| Crystal | Space group | Method | Result |
|---|---|---|---|
| orthorhombic Ta2VSn | Ama2 | r²SCAN | volume dependence of the magnetic moment, ∂ln m/∂ln V 4.32 |
| cubic Sr4MgFe3O12 | Im-3m | r2SCAN+U | volume dependence of the magnetic moment, ∂ln m/∂ln V 0.69; incompressibility K 140 GPa |
| D019 Mn3Ga | P63/mmc | r²SCAN | volume dependence of the magnetic moment, ∂ln m/∂ln V 0.66; incompressibility K 84.3 GPa |
| rhombohedral Cu2Cr3AsS8 | R-3m | r²SCAN | volume dependence of the magnetic moment, ∂ln m/∂ln V 0.71; incompressibility K 93.4 GPa |